Simulation summary

PET-OMAD-S (machine-learned potential) predicts that LiBaSb in P6₃/mmc, no. 194 has an energy of formation of -0.95 eV/atom.

r2SCAN0 gives CdSnF₆ in R3̄, no. 148 an energy of formation of -2.72 eV/atom.

r2SCAN predicts that CaSc₂S₄ in Pnma, no. 62 has an energy of formation of -2.28 eV/atom.

r2SCAN predicts that Ti4AlSi7 in I-4m2 has an energy of formation of -0.56 eV/atom.

r2SCAN gives YAH (yttrium orthoaluminate) an energy of formation of -3.52 eV/atom. Measurements on YAlO3 (perovskite, Pnma) find a formation enthalpy of -1813.4 kJ/mol, or -3.7589 eV/atom (298 K).

r2SCAN predicts that TaW₂ in P3̄m1, no. 164 has an energy of formation of -0.08 eV/atom.

PBE predicts that Ru₂Rh in Cmcm, no. 63 has an energy of formation of 0.00 eV/atom.

r2SCAN+rVV10 predicts that LiCu₂As₂ in I4/mmm, no. 139 has an energy of formation of -0.23 eV/atom.

optB86b-vdW gives SbCl5·H2O in P1 an energy of formation of -0.84 eV/atom.

r2SCAN+rVV10 gives Cs₅S₂Cl in Pna2₁, no. 33 an energy of formation of -1.51 eV/atom.

r2SCAN gives LuFeCuGe2 in I-4m2 an energy of formation of -0.40 eV/atom.

r2SCAN predicts that MnFe in Pm3̄m, no. 221 has an energy of formation of 0.13 eV/atom.

HSE06 gives Li8SnO6 in R-3 an energy of formation of -1.92 eV/atom.

r2SCAN+rVV10 gives Na₂Sr(OH)₂S·6H₂O in Cm, no. 8 an energy of formation of -1.23 eV/atom.

PBE predicts that Lu3O3(BO3) in Cmc21 has an energy of formation of -3.18 eV/atom.

r2SCAN gives Eu(OH)Br₂ in P2₁/m, no. 11 an energy of formation of -1.89 eV/atom.

r2SCAN predicts that R-phase bismuth ferrite has an energy of formation of -1.48 eV/atom.

r2SCAN+U predicts that MnO in P63/mmc has an energy of formation of -1.95 eV/atom. When MnO (cubic, Fm-3m) is measured, the formation enthalpy is -385.1 kJ/mol (298 K).

r2SCAN predicts that CaBe2(PO4)2 in P21/c has an energy of formation of -2.91 eV/atom.

r2SCAN gives NaLiCoN in Amm2, no. 38 an energy of formation of -0.21 eV/atom.

r2SCAN+rVV10 predicts that Ba₄CdPb₆ in P6̄m2, no. 187 has an energy of formation of -0.60 eV/atom.

r2SCAN gives RbCu₂Si in P6̄m2, no. 187 an energy of formation of -0.04 eV/atom.

r2SCAN+D4 gives P14Se6 in P1 an energy of formation of -0.02 eV/atom.

r2SCAN gives CaHBO₃ in P2₁, no. 4 an energy of formation of -2.57 eV/atom.

r2SCAN+rVV10 gives Cs₈Co₂Se₆I₃ in Cm, no. 8 an energy of formation of -1.18 eV/atom.

HSEsol predicts that LiBiSe₂ in Fd3̄m, no. 227 has an energy of formation of -0.79 eV/atom.

r2SCAN+U gives MnTeO₃ (manganese tellurite) in Cc, no. 9 an energy of formation of -1.50 eV/atom.

optB86b-vdW gives Cd₆SSe₃Te₂ in C2/m, no. 12 (remark: doubtful: it includes the strain energy of another functional's geometry) an energy of formation of -0.42 eV/atom.

PBE gives Hf₃Rh₂Si₃ in Cmcm, no. 63 an energy of formation of -0.98 eV/atom.

r2SCAN gives FeNiSb₂ in Pmma, no. 51 an energy of formation of -0.09 eV/atom.

PBEsol predicts that SbAl₃As₄ in P4̄3m, no. 215 has an energy of formation of -0.14 eV/atom.

LDA gives A15 Nb₃Si in Pm3̄n, no. 223 (remark: doubtful: it includes the strain energy of another functional's geometry) an energy of formation of -0.41 eV/atom.